Formula & Space group & System & Functional & Remark & Surface energy [J/m²] & experiment \\
\hline
Mg3RhPt2 & P-3m1 & (10-10) surface, 7.6 Å film & r²SCAN & - & 1.87 & - \\
NaLi3Hg2O4(111) surface & C222 & - & r²SCAN & - & 0.29 & - \\
Ti2Si(10-10) surface & P6_3/mmc & 15.2 Å film & r²SCAN+rVV10 & - & 2.72 & - \\
MnFe6Si & Cmmm & (100) surface & r²SCAN & - & 2.31 & - \\
Sr2BiF2(102) surface & I4/mmm & - & r²SCAN+rVV10 & - & 0.66 & - \\
V & Im-3m & (310) surface & r²SCAN & - & 2.69 & V (bcc, Im-3m): mean surface energy = 2.5 J/m² \\
Ba3Cd2Sc2As2O5(105) surface & I4/mmm & - & r²SCAN & - & 0.75 & - \\
η-Nb3Cr3C(110) surface & - & no spin & r²SCAN & - & 3.08 & - \\
Sc2CoZn(103) surface & P4/mmm & - & r²SCAN & - & 1.63 & - \\
W2C & Pbcn & (121) surface & r²SCAN & - & 2.87 & - \\
Co4Ni5(001) surface & I4/mmm & 3.5 Å film & r²SCAN+rVV10 & doubtful: it includes the strain energy of another functional's geometry & 2.74 & - \\
GeSiN2O(010) surface & Cc & 8.5 Å film & MACE-MPA-0 (machine-learned potential) & - & 1.67 & - \\
Mg5Sc4(110) surface & I4/mmm & 13.3 Å film & MACE-MPA-0 (machine-learned potential) & - & 1.14 & - \\
SeS & Fddd & (133) surface, ending in SeS over SeS and SeS & r²SCAN+rVV10 & - & 0.03 & - \\
C2H3ClCuN(001) surface & Pnma & CuH-terminated, with N beneath & r²SCAN+rVV10 & - & 0.23 & - \\
In3O3(BO3) & P6_3/m & (10-10) face & r²SCAN & - & 0.86 & - \\